Compound & Space group & Functional & Remark & Result \\
\hline
NbRu$_2$Pt & P4/mmm & DFT (r2SCAN) & - & energy above hull 0.0 meV/atom; cohesive energy 6.62 eV/atom; states at Fermi level 0.69 per eV per atom; unenhanced Sommerfeld coefficient 6.56 mJ/(mol K²); density 13.78 g/cm³; formation energy with spin-orbit coupling -0.442 eV/atom \\
PbMgPuO$_6$ & P$\bar{3}$1c & DFT (r2SCAN) & - & energy above hull 110 meV/atom; cohesive energy 4.84 eV/atom; states at Fermi level 0.22 per eV per atom; unenhanced Sommerfeld coefficient 4.59 mJ/(mol K²); density 7.88 g/cm³; formation energy with spin-orbit coupling -2.120 eV/atom \\
Rh3Pd & P4/mmm & DFT (r2SCAN) & - & energy above hull 50 meV/atom; cohesive energy 5.06 eV/atom; states at Fermi level 1.44 per eV per atom; unenhanced Sommerfeld coefficient 13.60 mJ/(mol K²); density 12.29 g/cm³ \\
Zr2TaRu5Si2 & P4/mbm & DFT (r2SCAN) & - & energy above hull 0.0 meV/atom; cohesive energy 6.77 eV/atom; states at Fermi level 0.42 per eV per atom; unenhanced Sommerfeld coefficient 9.9 mJ/(mol K²); density 9.96 g/cm³; formation energy with spin-orbit coupling -0.756 eV/atom \\
Rh2FeAl & P4/mmm & DFT (r2SCAN) & - & energy above hull 20 meV/atom; cohesive energy 5.49 eV/atom; states at Fermi level 0.38 per eV per atom; unenhanced Sommerfeld coefficient 3.60 mJ/(mol K²); density 9.01 g/cm³ \\
amorphous Fe55B35Ta10 & - & DFT (r2SCAN) & a learned potential made the glass & vibrational entropy at 300 K 2.68 k_B per atom; zero-point energy 58.3 meV/atom \\
ScHfZr$_4$Si$_4$ & P4/m & DFT (r2SCAN) & - & energy above hull 9 meV/atom; cohesive energy 6.08 eV/atom; states at Fermi level 0.61 per eV per atom; unenhanced Sommerfeld coefficient 14.3 mJ/(mol K²); density 6.24 g/cm³; formation energy with spin-orbit coupling -0.895 eV/atom \\
VSn$_2$Se$_6$ & R$\bar{3}$ & PBEsol+DMFT & not the ground state & electronic heat capacity coefficient γ 13.743 mJ/(mol K²) \\